First-principles data

compound	symmetry	case	theory	remark	result
orthorhombic Sr2SnO4	Cmce, No. 64	Cl_O center, 8f position, fractional coordinates 0, 0.16, 0.05, synthesis conditions most favouring the defect	r²SCAN with HSE06 band edges	-	defect formation energy of the +1 charge state for EF at the valence band edge -1.40 eV; defect formation energy of the -1 charge state for EF at the valence band edge 7.40 eV
matlockite-type BiOCl	-	C_O center, optimal growth conditions for forming the defect	r²SCAN+rVV10 with HSE06 band edges	further charges may be stable	defect formation energy of the +4 charge state for EF at the valence band edge -3.23 eV; defect formation energy of the +3 charge state for EF at the valence band edge -1.78 eV; defect formation energy of the +1 charge state for EF at the valence band edge 2.84 eV; defect formation energy of the 0 charge state for EF at the valence band edge 5.09 eV; defect formation energy of the -1 charge state for EF at the valence band edge 6.86 eV
Ag2CdO4	I41/a	interstitial Ag, in equilibrium with the phases into which the crystal would decompose	r²SCAN with HSE06 band edges	further charges may be stable	defect formation energy of the +1 charge state for EF at the valence band edge 1.04 eV
pyrite-type CdS2	-	Br_S center, optimal growth conditions for forming the defect	r²SCAN with HSE06 band edges	-	defect formation energy of the +1 charge state for EF at the valence band edge 1.44 eV; defect formation energy of the 0 charge state for EF at the valence band edge 1.55 eV; defect formation energy of the -1 charge state for EF at the valence band edge 2.25 eV
anorpiment (As2S3)	-	Ge_As center, 2i site at (0.06, 0.14, 0.33), under the growth conditions most favorable for the defect	r²SCAN+rVV10 with HSE06 band edges	-	defect formation energy of the +1 charge state for EF at the valence band edge 0.95 eV; defect formation energy of the 0 charge state for EF at the valence band edge 1.10 eV; defect formation energy of the -1 charge state for EF at the valence band edge 2.08 eV
monoclinic BaSi(PO4)2	C2/m, No. 12	N_O center, Wyckoff 8j, (x, y, z) = (0.02, 0.25, 0.33), defect E_f minimized over growth conditions	r²SCAN with HSE06 band edges	further charges may be stable	defect formation energy of the 0 charge state for EF at the valence band edge 2.55 eV; defect formation energy of the -1 charge state for EF at the valence band edge 5.37 eV
CaTi2O4-type MgAl2O4	-	Li_Mg center, optimal growth conditions for forming the defect	r²SCAN with HSE06 band edges	further charges may be stable	defect formation energy of the +1 charge state for EF at the valence band edge 2.07 eV; defect formation energy of the 0 charge state for EF at the valence band edge 1.54 eV; defect formation energy of the -1 charge state for EF at the valence band edge 3.16 eV
tetragonal Ag3InGa2Se6	I-4, No. 82	v_Se center, 8g site at (0.23, 0.26, 0.12), under growth conditions most favorable to the defect	r²SCAN+rVV10 with HSE06 band edges	further charges may be stable	defect formation energy of the +2 charge state for EF at the valence band edge 1.21 eV; defect formation energy of the 0 charge state for EF at the valence band edge 1.55 eV; defect formation energy of the -1 charge state for EF at the valence band edge 2.76 eV; defect formation energy of the -2 charge state for EF at the valence band edge 4.32 eV
triclinic Sr4Hf3SnO12	P-1, No. 2	v_Sn center, optimal growth conditions for forming the defect	r²SCAN with HSE06 band edges	-	defect formation energy of the +3 charge state for EF at the valence band edge 2.75 eV; defect formation energy of the 0 charge state for EF at the valence band edge 6.74 eV; defect formation energy of the -1 charge state for EF at the valence band edge 8.66 eV; defect formation energy of the -2 charge state for EF at the valence band edge 10.71 eV; defect formation energy of the -3 charge state for EF at the valence band edge 11.71 eV
rhombohedral GeSb2Se4	R-3m, No. 166	v_Sb center, optimal growth conditions for forming the defect	r²SCAN+rVV10 with HSE06 band edges	Its formation energy is below zero at every Fermi level, so either the crystal takes up this defect in bulk, or a competing phase that would limit it isn't listed	defect formation energy of the 0 charge state for EF at the valence band edge -0.31 eV; defect formation energy of the -1 charge state for EF at the valence band edge -0.31 eV; defect formation energy of the -2 charge state for EF at the valence band edge -0.31 eV; defect formation energy of the -3 charge state for EF at the valence band edge -0.30 eV
ordered inverse spinel MgGa2O4	P4122	Sm on Mg's site, in the growth that favours it most	r²SCAN with HSE06 band edges	further charges may be stable	defect formation energy of the 0 charge state for EF at the valence band edge 4.09 eV
monoclinic CuSi2P3	Cc, No. 9	Cu_Si center, Wyckoff 4a (0.01, 0.25, 0.5), at the chemical potential limit that most favors the defect	r²SCAN with HSE06 band edges	further charges may be stable	defect formation energy of the 0 charge state for EF at the valence band edge 1.80 eV; defect formation energy of the -1 charge state for EF at the valence band edge 1.85 eV; defect formation energy of the -2 charge state for EF at the valence band edge 2.36 eV; defect formation energy of the -3 charge state for EF at the valence band edge 3.24 eV
stannite-type Cu2HgSnS4	-	H_i center, optimal growth conditions for forming the defect	r²SCAN with HSE06 band edges	-	defect formation energy of the +1 charge state for EF at the valence band edge 0.80 eV; defect formation energy of the 0 charge state for EF at the valence band edge 1.49 eV; defect formation energy of the -1 charge state for EF at the valence band edge 2.85 eV
tetragonal B2AsP	P-4m2, No. 115	C_P center, optimal growth conditions for forming the defect	r²SCAN with HSE06 band edges	-	defect formation energy of the 0 charge state for EF at the valence band edge 2.40 eV; defect formation energy of the -1 charge state for EF at the valence band edge 2.46 eV
monoclinic AgInTeSe	Cc, No. 9	Pm_Ag center, optimal growth conditions for forming the defect	r²SCAN+rVV10 with HSE06 band edges	further charges may be stable	defect formation energy of the +2 charge state for EF at the valence band edge 1.23 eV; defect formation energy of the 0 charge state for EF at the valence band edge 2.99 eV
rhombohedral Sr2O(CN2)	R-3m, No. 166	v_Sr center, optimal growth conditions for forming the defect	r²SCAN with HSE06 band edges	-	defect formation energy of the +2 charge state for EF at the valence band edge 5.19 eV; defect formation energy of the -1 charge state for EF at the valence band edge 6.13 eV; defect formation energy of the -2 charge state for EF at the valence band edge 7.82 eV
tetragonal Mg2CdZnO4	I-42m, No. 121	Cd_Zn center, optimal growth conditions for forming the defect	r²SCAN with HSE06 band edges	further charges may be stable	defect formation energy of the 0 charge state for EF at the valence band edge 0.45 eV
tetragonal AgCuHgGeS4	I-4, No. 82	H_i center, optimal growth conditions for forming the defect	r²SCAN with HSE06 band edges	-	defect formation energy of the +1 charge state for EF at the valence band edge 0.53 eV; defect formation energy of the 0 charge state for EF at the valence band edge 1.56 eV; defect formation energy of the -1 charge state for EF at the valence band edge 3.12 eV
CaGaO(BO3)	Ccc2	interstitial O, in the growth that favours it most	r²SCAN with HSE06 band edges	-	defect formation energy of the +1 charge state for EF at the valence band edge 1.11 eV; defect formation energy of the 0 charge state for EF at the valence band edge 2.68 eV; defect formation energy of the -1 charge state for EF at the valence band edge 5.65 eV; defect formation energy of the -2 charge state for EF at the valence band edge 8.84 eV
monoclinic Na2Cu4S3	C2/m, No. 12	Cl_S center, 4i site at (0.34, 0, 0.89), under the growth conditions most favorable for the defect	r²SCAN with HSE06 band edges	further charges may be stable	defect formation energy of the +1 charge state for EF at the valence band edge 1.19 eV; defect formation energy of the -1 charge state for EF at the valence band edge 2.19 eV
monoclinic Cd2Si2AsP3	C2, No. 5	v_Si center, optimal growth conditions for forming the defect	r²SCAN with HSE06 band edges	further charges may be stable	defect formation energy of the -3 charge state for EF at the valence band edge 6.93 eV; defect formation energy of the -4 charge state for EF at the valence band edge 8.58 eV
monoclinic NaBr·2H2O	P21/c, No. 14	Gd_Na center, optimal growth conditions for forming the defect	r²SCAN+rVV10 with HSE06 band edges	further charges may be stable	defect formation energy of the 0 charge state for EF at the valence band edge 7.11 eV
tilasite (CaMg(AsO4)F)	-	Al_Mg center, optimal growth conditions for forming the defect	r²SCAN with HSE06 band edges	-	defect formation energy of the +1 charge state for EF at the valence band edge -3.32 eV; defect formation energy of the -1 charge state for EF at the valence band edge 6.88 eV
monoclinic BaAs2	Pc, No. 7	H_i center, optimal growth conditions for forming the defect	r²SCAN+rVV10 with HSE06 band edges	further charges may be stable	defect formation energy of the +1 charge state for EF at the valence band edge 0.74 eV; defect formation energy of the -1 charge state for EF at the valence band edge 2.22 eV